Simulation summary

C₁₂H₁₂O₃S (P-1) by r²SCAN+rVV10 => nearest neighbours (H–O) 1.01 Å, nearest neighbours (C–H) 1.08 Å, nearest neighbours (C–O) 1.23 Å, nearest neighbours (C–C) 1.37 Å, nearest neighbours (C–S) 1.74 Å
Ag₂Cu₂F₇ (Cm) by r²SCAN+U => nearest neighbours (Cu–F) 1.88 Å, nearest neighbours (Ag–F) 2.20 Å
In₂HfBr₅Cl (I4mm) by r²SCAN+rVV10 => nearest neighbours (Hf–Cl) 2.41 Å, nearest neighbours (Hf–Br) 2.60 Å, nearest neighbours (In–Br) 3.38 Å
Li₅ScPd₆ (Cmmm) by r²SCAN => nearest neighbours (Li–Pd) 2.57 Å, nearest neighbours (Sc–Pd) 2.65 Å
LaTh₄Se₅ (C2/m) by r²SCAN+rVV10 => nearest neighbours (Th–Se) 2.95 Å, nearest neighbours (La–Se) 3.00 Å
La₂YIr₄Ge₃ (P-4m2) by r²SCAN => nearest neighbours (Ir–Ge) 2.48 Å, nearest neighbours (Y–Ir) 2.77 Å, nearest neighbours (La–Ir) 3.21 Å
cubic Laves phase CaRh₂ by r²SCAN => nearest neighbours (Rh–Rh) 2.65 Å, nearest neighbours (Ca–Rh) 3.11 Å
CoZn₃ (I4/mmm) by r²SCAN => nearest neighbours (Co–Zn) 2.54 Å, nearest neighbours (Zn–Zn) 2.57 Å